Computed values

crystal & space group & theory & calculated band gap E_g [eV] \\
\hline
NaTlCl4 & I41/a & HSE06 & 3.3 \\